Simulation summary

We ran r²SCAN+rVV10 with HSE06 band edges on P4/nmm SnO(001) on Pm-3m PbTiO3(100) and found that its VBO (film − the substrate) is 1.09 eV and its CBO (film − the substrate) is -1.37 eV.

When Al2NiGeO6 (R3, No. 146) (at 600 K) is calculated with r²SCAN+U, the 50% quantile of the κL-weighted phonon frequency distribution is 101 1/cm and the 90% quantile of the κL-weighted phonon frequency distribution is 210 1/cm.